According to r2SCAN with HSE06's shift, amorphous lanthanum aluminum hafnium zirconium oxynitride (Al/(La+Al+Hf+Zr) = 0.24, Hf/(La+Al+Hf+Zr) = 0.06, Zr/(La+Al+Hf+Zr) = 0.06, N/(N+O) = 0.22) (remark: a learned potential made the glass) has a computed Tauc gap of 3.71 eV and a refractive index at 633 nm of 2.174. At the r2SCAN+rVV10 level, a-Si0.52Al0.25B0.23O1.76 (remark: a learned potential made the glass) shows a density of 2.281 g/cm³, a Young's modulus of 58.296 GPa, a mean coordination of the cations of 3.795, a mean bond length of 1.605 Å and a formation energy of -2.898 eV/atom.